At the r2SCAN level, Ba3AlSn3 (C2/m, No. 12) shows an electrons per atom (filled shells, Sn 5p) of 3.5 and a band centre from the Fermi level (filled shells, Sn 5p) of -1.90 eV. At the r2SCAN level, AlNb(PO4)2(SO4) (Cc, No. 9) shows an electrons per atom (filled shells, S 3p) of 1.2, a band centre from the valence band top (filled shells, S 3p) of -7.06 eV, an electrons per atom (filled shells, O 2p) of 5.0 and a band centre from the valence band top (filled shells, O 2p) of -3.25 eV.